{"formula": "NbMoN", "sg": "P4/nmm", "xc": "vdW-DF3-opt2", "volume of the unit cell (6 atoms) [Å³]": 74.12}
{"formula": "W-Ru compound W3Ru", "sg": "Immm, No. 71", "xc": "PET-MAD-S 1.6 (machine-learned potential)", "volume of the unit cell (Z = 2) [Å³]": 123.2}
{"formula": "strontium hydride (SrH2)", "sg": "P4_2/mnm, No. 136", "xc": "LDA", "volume of the unit cell [Å³]": 111.7, "number of atoms in the cell": 6}
{"formula": "vanadium carbide (VC)", "sg": "P6_3/mmc, No. 194", "xc": "PBE", "volume of the unit cell (Z = 2) [Å³]": 42.33, "volume per atom [Å³]": 10.58}
{"formula": "In2Te2S", "sg": "Imm2, No. 44", "xc": "r²SCAN+rVV10", "volume of the unit cell [Å³]": 327.0, "number of atoms in the cell": 10}
{"formula": "In8Al8Se7S9", "sg": "P-1, No. 2", "xc": "r2SCAN", "volume of the unit cell [Å³]": 1739, "number of atoms in the cell": 64}
{"formula": "CH4N6", "sg": "P2_1/c, No. 14", "xc": "r²SCAN+rVV10", "volume of the unit cell (Z = 4) [Å³]": 393.4, "volume per atom [Å³]": 8.940}
{"formula": "Zr3O3N2", "sg": "Cmcm", "xc": "r2SCAN", "volume of the unit cell (32 atoms) [Å³]": 458.6}
{"formula": "calcium iridium silicide (CaIrSi2)", "sg": "Cmcm, No. 63", "xc": "r2SCAN", "volume of the unit cell [Å³]": 291.5, "number of formula units Z": 4}
{"formula": "Mg7S5Se2", "sg": "I-4m2, No. 119", "xc": "SevenNet-l3i5+D3(BJ) (machine-learned potential)", "volume of the unit cell (Z = 2) [Å³]": 651.7, "volume per atom [Å³]": 23.28}
{"formula": "Zn-Al compound Zn2Al3", "sg": "Immm, No. 71", "xc": "PET-MAD-S 1.6 (machine-learned potential)", "volume of the unit cell (10 atoms) [Å³]": 155.6, "volume per atom [Å³]": 15.56}
{"formula": "CsLaSTe", "sg": "R3m, No. 160", "xc": "PBEsol", "volume of the unit cell (hexagonal axes) [Å³]": 433.7, "number of formula units Z": 3, "volume per atom [Å³]": 36.15}
{"formula": "barium strontium iodide (Ba3SrI8)", "sg": "I4/mmm, No. 139", "xc": "r2SCAN", "volume of the unit cell [Å³]": 1125, "number of formula units Z": 2, "volume per atom [Å³]": 46.86}
{"formula": "Eu-Ga compound EuGa4", "sg": "I4/mmm, No. 139", "xc": "PBE", "volume of the unit cell [Å³]": 208.4, "number of formula units Z": 2}
{"formula": "Al2SbP", "sg": "I-42d, No. 122", "xc": "PBEsol", "volume of the unit cell (32 atoms) [Å³]": 823.8, "volume per atom [Å³]": 25.74}
{"formula": "TaC", "sg": "P-62m", "xc": "r2SCAN", "volume of the unit cell [Å³]": 73.02, "number of atoms in the cell": 6, "volume per atom [Å³]": 12.17}